First-principles data

r2SCAN meta-GGA predicts that Mn2Fe2N [P4/mmm] has a formation energy of -0.2 eV per atom. r2SCAN meta-GGA predicts that the sodium tin antimonide NaSn2Sb2 [P-3m1] has a formation energy of -0.1 eV per atom. r2SCAN meta-GGA predicts that MoPO4 [Cmcm] has a formation energy of -2.1 eV per atom. HSEsol predicts that ordered Mg0.75Zn0.25Te [P-43m] has a formation energy of -0.9 eV per atom. r2SCAN+U predicts that the strontium manganese rhenium oxide Sr10Mn7Re8O44 [P-3] has a formation energy of -2.4 eV per atom. DFT (PBEsol) gives the yttrium magnesium boride YMg2B6 [R-3m] a formation energy of -0.3 eV per atom. r2SCAN meta-GGA gives the Ca-Mn-Pb compound CaMnPb [P-62m] a formation energy of -0.4 eV per atom. r2SCAN+rVV10 predicts that BrF3 [P2_12_12_1] has a formation energy of -0.9 eV per atom. DFT (PBEsol) predicts that the Li-Pt-Zn compound LiPt2Zn [Fm-3m] has a formation energy of -0.6 eV per atom. HSE06 hybrid DFT gives Li2GaBSe4 [I-4] a formation energy of -0.8 eV per atom. r2SCAN meta-GGA predicts that the Ir-Au-Zn compound IrAu4Zn5 [P4/m] has a formation energy of -0.2 eV per atom. HSE06 hybrid DFT predicts that Cu2Al2Se3S [C2] has a formation energy of -0.9 eV per atom. r2SCAN meta-GGA predicts that the magnesium niobium boride MgNbB4 [Immm] has a formation energy of -0.5 eV per atom. RPBE predicts that the Ir-Rh-Al compound IrRhAl2 [P4/mmm] (2 + 2 superlattice) has a formation energy of -1.0 eV per atom. r2SCAN+D4 gives P2H4S2 [C2/c] a formation energy of 0.0 eV per atom. r2SCAN meta-GGA predicts that Zr4BN3 [Pm-3m] has a formation energy of -1.7 eV per atom. r2SCAN meta-GGA gives Si2AsPH2 [P2_1] a formation energy of 0.0 eV per atom. r2SCAN meta-GGA gives Li2La2Sb3As [P4mm] a formation energy of -1.1 eV per atom. r2SCAN+SOC predicts that the titanium tantalum niobium germanide TiTa2NbGe4 [I-4m2] (remark: doubtful: it includes the strain energy of another functional's geometry) has a formation energy of -0.1 eV per atom. rev-vdW-DF2 predicts that SnBrF3 [Cmc21] has a formation energy of -2.0 eV per atom. rev-vdW-DF2 gives ordered TaTe0.5Se1.5 [R3m] a formation energy of -0.7 eV per atom. r2SCAN meta-GGA predicts that NaMnB2O5 [C2/c] has a formation energy of -2.4 eV per atom. DFT (PBE) gives LuBi2O4I [P4/mmm] a formation energy of -1.9 eV per atom. SevenNet-0 (machine-learned potential) gives Hf6SnSiO16 [C2/m] a formation energy of -3.2 eV per atom.